At the DFT-PBE level, CaMgFeH6 [F-43m] shows a maximum thickness-shear mode (TSM) coupling k² of 17.0 %, a maximum effective transverse piezoelectric coefficient e31,f of 1.30 C/m2 and a maximum piezoelectric energy-harvesting FOM (e31,f)²/(ε_0ε_r) of 10.2 GPa. According to rVV10, a 2D form of In₂SeS [No. 160] (3 monolayers) has an energy of cleavage of 0.33 J m⁻². At the r2SCAN+rVV10 level, KFeSe₂ [No. 15] shows a highest hole effective mass in any crystal direction of 5.05 mₑ, a vertical energy spacing from the valence band edge to the next band below of 0.48 eV, a smallest splitting between the lowest and next conduction bands near the conduction band minimum of 0.02 eV and a closest approach in energy of the top valence band to the next lower band around the VBM of 0.29 eV. At the rev-vdW-DF2 level, ScBN₂ [No. 12] shows a ρ of 3.782 g/cm^3, a ⟨d_NN⟩ of 1.651 Å, a lattice parameter along the a axis of 11.18 Å, a b lattice parameter of 2.696 Å, a lattice parameter c of 5.428 Å and a β (conventional cell) of 116.0 deg. According to DFT-r2SCAN, NpCoGe [No. 62] has a maximum local moment m_max of 3.53 Bohr magnetons, a saturation magnetic polarisation J_s of 0.57 T and an absolute value of the spin polarization at E_F of 30 %. At the PET-OMAD-S (machine-learned potential) level, LiGaSb [No. 194] shows a lowest optical-branch frequency at the BZ center (negative for an imaginary mode) of 61.80 cm-1. According to r2SCAN, magnesium-doped CuGaO₂ with a dopant concentration of 10^20.63 cm⁻³, annealed at 775 °C after growth at 1100 °C, an anion share of 0.45, a copper share of 1 and a hydrogen partial pressure of 10^−2 bar (remark: hydrogen from H2 or its compound with the anion, whichever gives it the lower chemical potential) has a common logarithm of the compensating charge per cubic centimetre of 15.42. At the DFT-PBEsol level, TiNiSi [F-43m] (remark: doubtful) shows a direction-averaged optical dielectric constant of 21.31, an isotropic average of the lattice thermal conductivity tensor at room temperature of 36.77 W/(m·K), an isotopically pure lattice thermal conductivity κ_pure at room temperature, averaged over x, y and z of 41.95 W/(m·K) and an orientationally averaged refractive index in the long-wavelength limit of 4.617.